Simulation summary

When Ga₈Sn₃Te₁₇ [P4] is calculated with an independent-particle absorption spectrum (r2SCAN+rVV10, shifted to HSE06's gap), the long-wave birefringence by independent particles is 0.252, the spread of the onset of absorption between polarisations is 0.46 eV, the long-wave refractive index by independent particles is 3.56, the electronic permittivity by independent particles is 12.66, the limiting solar efficiency of a film 50 nm thick is 13.9 % and the calculated height of the onset of absorption above the band gap is 0.28 eV.